Calculated properties

* La$_{2}$Rh$_{5}$InSi$_{2}$ [P4/mbm]: r2SCAN bare intraband plasma frequency ħω_p 3.55 eV, minimum unscreened plasma energy over polarizations 2.15 eV, lowest plasmon excitation energy 12.58 eV, solar absorptance at zero transmittance 48 %, T$_{lum}$ (film thickness 10 nm) 29 %, width of the energy range where the principal components of Re ε differ in sign 0.00 eV
* Ti6IrSn2 [P-62m]: r2SCAN plasma energy 2.52 eV, Fermi-surface rms average of v$_{F}$ 3.12 ×10⁵ m/s, product of resistivity and mean free path 28.2 ×10⁻¹⁶ Ω m², ω$_{p}$,min 1.12 eV, maximum plasma energy ħω_p 4.07 eV, ρ × λ (best axis) 12.0 ×10⁻¹⁶ Ω m²
* K$_{4}$(CO$_{3}$)$_{2}$·3H$_{2}$O [C2/c]: r²SCAN+rVV10 C a-axis RMS displacement at 298 K 0.112 Å, rms displacement u$_{rms}$ of C along [010] at T = 298 K 0.115 Å, 298 K rms displacement ⟨u_c²⟩^(1/2) of carbon atoms 0.112 Å, O a-axis RMS displacement at 298 K 0.171 Å, rms displacement u$_{rms}$ of O along [010] at T = 298 K 0.148 Å, 298 K rms displacement ⟨u_c²⟩^(1/2) of oxygen atoms 0.170 Å
* NbRuGa [P$\bar{6}$2m]: r2SCAN volume-normalised absorption cross-section of a small spherical particle in water over 400–700 nm 8.2 μm²/μm³, volume-normalised absorption cross-section of a small spherical particle in water over 700–1350 nm 1.9 μm²/μm³
* Cu$_{2}$Ga$_{2}$STe$_{3}$ [Pc], P1-ordered, unlike-pair fraction 42%: r2SCAN cell volume per atom 24.9 Å3/atom
* Pd$_{6}$ZnAl$_{5}$ [Immm]: r2SCAN V$_{zz}$(Zn) 0.22 ×10²¹ V/m², asymmetry parameter of the electric field gradient at Zn 0.82, size of the Zn NMR quadrupolar coupling C$_{Q}$ 0.663 MHz, Zn NQR frequency ν$_{NQR}$ (highest line) 0.181 MHz
* RhF$_{3}$ [R$\bar{3}$c], Fe dopant on a Rh site, Δμ at the growth limit of lowest defect ΔH$_{f}$: r²SCAN with HSE06 band edges E$_{f}$(q = 0, E$_{F}$ = E$_{VBM}$) 0.21 eV, E$_{f}$(q = -1, E$_{F}$ = E$_{VBM}$) 3.36 eV
* BaCaMgAsP [Cmc2$_{1}$]: r²SCAN+SOC energy separation of the spin-split valence bands 16 meV, valence-band spin-splitting coefficient α 0.28 eV Å, conduction-band spin splitting 0.00 meV
* SrGa4Se7 [Pc]: r²SCAN+rVV10 theoretical VBM–CBM gap 2.11 eV
* AgSnSeS [P4mm]: r²SCAN+rVV10 DOS at E$_{F}$ with SOC 0.30 per eV per atom
* BaMnF4 [I41/amd]: r²SCAN+U average Bader charge of Ba 1.75 e, average Bader charge of Mn 1.59 e, average Bader charge of F -0.83 e
* CdS(10$\bar{1}$0) (P6$_{3}$mc) with a SrZnO$_{2}$(101) (Pnma) overlayer: r²SCAN+rVV10 with HSE06 band edges valence band discontinuity ΔE$_{v}$ (positive if higher in SrZnO$_{2}$) -0.60 eV, conduction band discontinuity ΔE$_{c}$ (positive if higher in SrZnO$_{2}$) 1.06 eV
* Li$_{3}$As$_{11}$ [Cm]: r2SCAN theoretical lowest direct bandgap 1.24 eV
* V$_{2}$Ni$_{9}$Pd [P4/mmm]: r2SCAN plasma energy 2.41 eV, Fermi-surface rms average of v$_{F}$ 2.22 ×10⁵ m/s, product of resistivity and mean free path 21.0 ×10⁻¹⁶ Ω m², ω$_{p}$,min 1.63 eV, maximum plasma energy ħω_p 2.72 eV, ρ × λ (best axis) 16.6 ×10⁻¹⁶ Ω m²
* Na$_{2}$CdSn [P6$_{3}$/mmc]: HSE06 theoretical VBM–CBM gap 0.00 eV
* Ca$_{3}$Ti$_{5}$O$_{12}$ [C2/c]: r²SCAN+U elastic stiffness C11 216 GPa, elastic stiffness C12 74.6 GPa, elastic stiffness C13 77.4 GPa, elastic stiffness C22 202 GPa, elastic stiffness C23 93.4 GPa, elastic stiffness C33 198 GPa
* θ-Al2O3 [C2/m], N on O's site next to Si on Al's site: HSE06 (remark: shallow levels aren't counted) q$_{max}$ (most positive stable charge) 2 e, minimum stable charge 0 e
* NaBa$_{2}$IO$_{6}$ [Fm$\bar{3}$m], p-type carriers: r²SCAN+SOC thermoelectric power (TEP) at 900 K with doping of 1e+18 per cubic centimetre 863 uV/K, thermoelectric power (TEP) at 900 K with doping of 1e+19 per cubic centimetre 664 uV/K, thermoelectric power (TEP) at 900 K with doping of 1e+20 per cubic centimetre 466 uV/K, thermoelectric power (TEP) at 900 K with doping of 1e+21 per cubic centimetre 267 uV/K
* Ba$_{2}$SrAs$_{4}$ [Fdd2], Te dopant on an As site, Wyckoff position 16b at (0.09, 0.33, 1.0): r²SCAN+rVV10 with HSE06 band edges unpaired-electron count n$_{unp}$ at a net charge of +1 0.00, unpaired-electron count n$_{unp}$ at a net charge of 0 1, unpaired-electron count n$_{unp}$ at a net charge of -1 0.00
* Cr$_{7}$(PO$_{4}$)$_{6}$ [P$\bar{1}$]: r²SCAN+U E above hull 9 meV/atom, density 3.83 g/cm³
* Sn$_{5}$O$_{6}$ [P2$_{1}$/c]: r²SCAN+rVV10 vibrational free energy at 50 K 55 meV/atom, vibrational free energy at 100 K 52 meV/atom, vibrational free energy at 200 K 38 meV/atom, vibrational free energy at 298 K 16 meV/atom, vibrational free energy at 600 K -91 meV/atom, vibrational free energy at 1000 K -288 meV/atom
* Ca$_{3}$Ag$_{8}$ [Im$\bar{3}$m]: r2SCAN interband part of Im ε(ω) at a photon energy of 0.5 eV 154, interband part of Im ε(ω) at a photon energy of 0.75 eV 71, interband part of Im ε(ω) at a photon energy of 1 eV 34, interband part of Im ε(ω) at a photon energy of 1.25 eV 16, interband part of Im ε(ω) at a photon energy of 1.5 eV 13, interband part of Im ε(ω) at a photon energy of 2 eV 7.1
* LaY$_{4}$Sc [C2/m]: r2SCAN number of interstitial electrons per formula unit 0.17
* TiNbMnRh [P4mm]: r2SCAN width of the energy range where the principal components of Re ε differ in sign 0.00 eV, average interband ε₂ between 800 and 2500 nm 48